Calculated properties

Calculations on HfNbCoGe2 in C2/m (-1% biaxial strain in the (001) plane) with DFT (PBEsol) yield a density of states within about 0.2 eV of the Fermi level of 0.521 states/eV per atom, an energy relative to the unstrained cell of 2.996 meV/atom and a mean in-plane stress, positive in tension of -3.085 GPa.
With r2SCAN meta-GGA, we obtain for Pt3S2 in P1 (no spin) a density of 12.63 g/cm³, a cohesive energy of 4.75 eV/atom and a states at Fermi level of 0.235 per eV per atom.
With r2SCAN meta-GGA, we obtain for ScZnIn in P63/mmc an electrons per atom (filled shells, In 5p) of 3.0 and a band centre from the Fermi level (filled shells, In 5p) of -2.70 eV.
Calculations on HfPdGa in P63/mmc with r2SCAN meta-GGA yield a resistivity times mean free path along worst axis of 21.0 ×10⁻¹⁶ Ω m².
With r2SCAN meta-GGA, we obtain for Fe5Sb4 in Imm2 a formation energy of 0.11 eV per atom.
With r2SCAN with HSE06 band edges, we obtain for C replacing O in CsCdP3O9 in Pnma (4c site (0.29, 0.25, 0.32), most favorable growth conditions for this defect) a formation energy with Fermi level at valence band top (charge +2) of -0.15 eV, a formation energy with Fermi level at valence band top (charge 0) of 4.47 eV, a formation energy with Fermi level at valence band top (charge -1) of 7.36 eV and a formation energy with Fermi level at valence band top (charge -2) of 12.83 eV.
With HSE06 hybrid DFT, we obtain for Ac2NpPuN6 in P21/c a calculated least direct gap of 1.96 eV.
Calculations on CoPd3 in Pmm2 with r2SCAN with spin–orbit coupling yield an orbital moments (spins along b, Co) of 0.089 μB and an orbital moments (spins along c, Co) of 0.095 μB.
With r2SCAN meta-GGA, we obtain for SrIrAs in I41md a field gradient Vzz (Sr) of -2.85 ×10²¹ V/m², a field gradient's asymmetry (Sr) of 0.46, a quadrupole coupling size (Sr) of 21.1 MHz, a highest NQR line (Sr) of 3.45 MHz, a field gradient Vzz (As) of 2.35 ×10²¹ V/m² and a field gradient's asymmetry (As) of 0.74.
Calculations on FeCo4Ga3 in R-3m with DFT (PBEsol) yield a net magnetic moment of 0.65 μB per atom.
Calculations on Mn3IrRhSe8 in Cm with r2SCAN meta-GGA (remark: not the ground state) yield a density of 6.357 g/cm³, a mean distance to the nearest neighbour of 2.506 Å, a lattice constant a of 12.63 Å, a lattice constant b of 7.313 Å, a lattice constant c of 6.540 Å and a β of the conventional cell of 109.2 °.
With PET-OMat-S (machine-learned potential), we obtain for Li replacing Cu (site 1 of 2) in Cu6InGa in P-6m2 (substitution level 1/36) a substitution energy of -0.43 eV.